Calculated properties

1. CaCo2Si2 [I4/mmm], +2% uniaxial strain along [110]: r²SCAN V/N 14.9 Å³/atom
2. ordered Sr0.5Ca0.5Ge [Amm2, orthorhombic]: HSE06 V/N 27.0 Å³/atom
3. Ba2CuTe3 [C2/m]: r²SCAN V/N 39.4 Å³/atom
4. Ba3Fe3O8 [Amm2]: r2SCAN+U V/N 14.3 Å³/atom
5. Li6NI2Br [I4/m, tetragonal]: r²SCAN V/N 19.8 Å³/atom
6. silver zinc fluoride (Ag2ZnF5) [Cmcm, orthorhombic]: r²SCAN V/N 15.5 Å³/atom
7. intermetallic HfPt4 [P4/m, tetragonal]: r²SCAN V/N 15.9 Å³/atom
8. ordered ZnSe0.75S0.25 [I-42m, tetragonal]: r2SCAN+rVV10 V/N 21.6 Å³/atom
9. LaCu3 [Pmmn]: r²SCAN V/N 18.4 Å³/atom
10. calcium zinc germanide (Ca2Zn6Ge3) [P-62m, hexagonal]: r²SCAN V/N 18.6 Å³/atom
11. Sr2Pd3CuBi4 [P-4m2]: r²SCAN V/N 25.4 Å³/atom
12. intermetallic MoNiPdPt [P4mm, tetragonal]: r²SCAN V/N 14.0 Å³/atom
13. Ca2CdZnS4 [Pmm2]: SOGGA V/N 25.6 Å³/atom
14. gold zinc germanide (AuZn2Ge) [P63/mmc, hexagonal]: OFR2 V/N 17.2 Å³/atom
15. magnesium aluminum selenide (MgAl2Se4) [I-4, tetragonal]: PBEsol V/N 25.0 Å³/atom
16. strontium magnesium sulfide (SrMgS2) [Pmmn, orthorhombic]: HSE06 V/N 23.3 Å³/atom
17. strontium titanium tantalum oxide (Sr2TiTaO6) [I4/m, tetragonal]: r²SCAN V/N 12.5 Å³/atom
18. lanthanum nickel tantalum oxide (LaNi2TaO6) [R3, rhombohedral]: CHGNet 0.3.0 (machine-learned potential) V/N 12.1 Å³/atom
19. BaSrRhGe [R3m]: r2SCAN+rVV10 V/N 34.5 Å³/atom
20. yttrium cobalt phosphide (Y2Co5P2) [P4/mmm, tetragonal], -3% (001) biaxial strain: PBEsol V/N 13.1 Å³/atom
21. intermetallic Sr2AuIn6 [P-3m1, trigonal]: r²SCAN V/N 27.0 Å³/atom
22. Y3Ag3Al8 [Immm]: r²SCAN V/N 19.3 Å³/atom
23. Ba2GaTaO6 [R-3m]: r²SCAN V/N 13.8 Å³/atom
24. PtNi2Co3 [P4/mmm]: EAM (force field) V/N 11.6 Å³/atom